LDA (VWN)+U gives Zr2TiVS8 (#164) (remark: another spin order may be lower) a magnetic moment of 1.01 μB per formula unit.
WC gives HgMnO3 (#221) (remark: another spin order may be lower) a magnetic moment of 2.96 μB per formula unit.
DFT (r2SCAN) gives CoRu3Ga4 (P4/mmm) a magnetic moment of 0.00 μB per formula unit.
PW91 predicts that HfV (P-6m2) (remark: another spin order may be lower) has a magnetic moment of 1.18 μB per formula unit.
HSE12s predicts that Fe7Co (#225) (remark: another spin order may be lower) has a magnetic moment of 24.05 μB per formula unit.
DFT-PBEsol gives Li2PdSn2 (#164) a magnetic moment of 0.00 μB per formula unit.
DFT (r2SCAN) predicts that YCoSn (F-43m) (remark: the magnetic order is undecided) has a magnetic moment of 1.82 μB per formula unit.
DFT (r2SCAN) gives HfTiN2 (R-3m) a magnetic moment of 0.00 μB per formula unit.
r²SCAN+U gives Al2V3O6 (C2/m) (remark: the magnetic order is undecided) a magnetic moment of 0.00 μB per formula unit.
PBEsol+SOC gives MgLu2CoO6 (#148) (remark: another spin order may be lower) a magnetic moment of 1.00 μB per formula unit.
r²SCAN+rVV10 gives TaOBr3 (C2/m) a magnetic moment of 0.00 μB per formula unit.
DFT (r2SCAN) gives Cr4GaAlC2 (#187) a magnetic moment of 0.00 μB per formula unit.
r²SCAN+rVV10 gives Cs2AgAuCl6 (#20) a magnetic moment of 0.00 μB per formula unit.
DFT (r2SCAN) gives CoPt2Ni6 (#12) (remark: another spin order may be lower) a magnetic moment of 7.22 μB per formula unit.
DFT (r2SCAN) gives Fe5In2Si (#69) (remark: not the ground state) a magnetic moment of 7.46 μB per formula unit.
DFT (r2SCAN) gives ScRuCo2C (#123) (remark: other calculations of this phase find no net moment) a magnetic moment of 1.57 μB per formula unit.
rMS-RPBEl gives La5TiSe4 (#87) (remark: another spin order may be lower) a magnetic moment of 4.76 μB per formula unit.
DFT (r2SCAN) gives MnZnSn4 (#140) a magnetic moment of 0.00 μB per formula unit.
DFT-PBEsol predicts that Ti3P (Pnma) has a magnetic moment of 0.00 μB per formula unit.
r²SCAN0 gives Ba16O15Cl (#229) a magnetic moment of 0.00 μB per formula unit.
DFT-PBEsol gives IrCo3 (#12) a magnetic moment of 4.54 μB per formula unit.
r²SCAN+rVV10 gives Zn2Sn5As8 (P-42m) a magnetic moment of 0.00 μB per formula unit.
DFT (r2SCAN) gives HgZnGeS4 (I-4) a magnetic moment of 0.00 μB per formula unit.
DFT (r2SCAN) gives Ba2SrMgTa2O9 (#164) a magnetic moment of 0.00 μB per formula unit.